DFT results

We ran HSE03 on Ag8Ba3 (space group Immm) and found that its electronic DOS in a window of about ±0.4 eV centered on the Fermi energy is 0.350 states/eV per atom. When neutral V_W (site 1 of 2) in MoW2Ta2Si10 (space group Fmm2) (45-atom supercell) is calculated with HSE06, the electronic DOS in a window of about ±0.4 eV centered on the Fermi energy is 0.213 states/eV per atom. When MnNiRhTa (space group I-4m2) is calculated with LDA, the electronic DOS in a window of about ±0.4 eV centered on the Fermi energy is 0.902 states/eV per atom and the highest spin magnetic moment among all atomic sites is 1.974 μ_B. When CaCo4P2 (space group P42/mnm) is calculated with HSE06, the electronic DOS in a window of about ±0.4 eV centered on the Fermi energy is 0.431 states/eV per atom. We ran optB86b-vdW on Pt2Ni3Sn4 (space group P3m1) and found that its electronic DOS in a window of about ±0.4 eV centered on the Fermi energy is 0.450 states/eV per atom. We ran HSE06 on Ba_La in AlPt4La2Ge3 (space group P-4m2) (1 of 8 replaced) and found that its electronic DOS in a window of about ±0.4 eV centered on the Fermi energy is 0.423 states/eV per atom. We ran PBEsol on neutral In_Ca in In5PdCa (space group P4/mmm) (28-atom supercell) and found that its electronic DOS in a window of about ±0.4 eV centered on the Fermi energy is 0.386 states/eV per atom. When Si_Sb in PtCaSb (space group Pnma) (1 of 8 replaced) is calculated with r2SCAN, the electronic DOS in a window of about ±0.4 eV centered on the Fermi energy is 0.367 states/eV per atom. When Bi3Ni4Hf4Sb (space group Fmm2) is calculated with HSE06+D3(BJ) (remark: doubtful: the average over energy may be far from the value at the Fermi level itself, and can even change the other way), the electronic DOS in a window of about ±0.4 eV centered on the Fermi energy is 0.444 states/eV per atom. When neutral V_Sb in Au4SrSb (space group F-43m) (24-atom supercell) is calculated with HSE06, the electronic DOS in a window of about ±0.4 eV centered on the Fermi energy is 0.271 states/eV per atom. We ran LDA on Sn5S7 (space group P-3m1) and found that its electronic DOS in a window of about ±0.4 eV centered on the Fermi energy is 0.403 states/eV per atom. We ran HSE06 on Ba_Sr in AlPd2Sr (space group R-3m) (1 of 8 replaced) and found that its electronic DOS in a window of about ±0.4 eV centered on the Fermi energy is 0.377 states/eV per atom. We ran r2SCAN on cubic NbCaO3 and found that its electronic DOS in a window of about ±0.4 eV centered on the Fermi energy is 0.242 states/eV per atom. When MoAsP (space group Pca2_1) ((001)-plane biaxial strain: +1%) is calculated with HSE06, the electronic DOS in a window of about ±0.4 eV centered on the Fermi energy is 0.141 states/eV per atom, the E(ε) − E(0) is 3.607 meV/atom and the mean in-plane normal stress in the tension-positive convention is 3.613 GPa. When GaAl5N5P (space group P3m1) (+3% biaxial strain in the (0001) plane, other dimensions held) is calculated with MGGAC, the electronic DOS in a window of about ±0.4 eV centered on the Fermi energy is 0.025 states/eV per atom. We ran optB88-vdW on In2BN2Sb (space group P3m1) and found that its electronic DOS in a window of about ±0.4 eV centered on the Fermi energy is 0.131 states/eV per atom. We ran r2SCAN on In substituting for Nb (site 1 of 2) in Nb2W3Si3C8 (space group P3m1) (12.5% In) and found that its electronic DOS in a window of about ±0.4 eV centered on the Fermi energy is 0.419 states/eV per atom. We ran PBEsol on Ni2GeS4 (space group Fd-3m) ((001)-plane biaxial strain: -1.5%) and found that its electronic DOS in a window of about ±0.4 eV centered on the Fermi energy is 0.646 states/eV per atom, its E(ε) − E(0) is 1.428 meV/atom and its mean in-plane normal stress in the tension-positive convention is -0.773 GPa. When Zn substituting for Fe in Fe2PtNi (space group I4/mmm) (1 in 16) is calculated with r2SCAN, the electronic DOS in a window of about ±0.4 eV centered on the Fermi energy is 0.583 states/eV per atom, the spin polarization near the Fermi level is -58.33 % and the highest spin magnetic moment among all atomic sites is 3.173 μ_B. We ran PBEsol on AuPdSrGe2 (space group F222) and found that its electronic DOS in a window of about ±0.4 eV centered on the Fermi energy is 0.449 states/eV per atom and its largest normal-mode wavenumber at the simulation cell's Brillouin-zone center is 213.0 cm⁻¹. We ran HSE06 on Ni4Pt3PdFe6 (space group P1) and found that its electronic DOS in a window of about ±0.4 eV centered on the Fermi energy is 0.358 states/eV per atom, its spin polarization near the Fermi level is -41.44 % and its highest spin magnetic moment among all atomic sites is 3.390 μ_B. We ran LDA on CuNiAl4Ru4 (space group P4/m) and found that its electronic DOS in a window of about ±0.4 eV centered on the Fermi energy is 0.739 states/eV per atom. We ran r2SCAN on Pt5Ni3Si4 (space group I-42m) (I-42m configuration, 42% heteroatomic pairs) and found that its electronic DOS in a window of about ±0.4 eV centered on the Fermi energy is 0.392 states/eV per atom and its ΔE relative to the I-42m ordered structure (75% unlike pairs) is 24.99 meV/atom. When Ni_Zn (site 1 of 3) in SnZn4Ag3Sr2 (space group C222) (1 of 12 replaced) is calculated with PBEsol, the electronic DOS in a window of about ±0.4 eV centered on the Fermi energy is 0.456 states/eV per atom.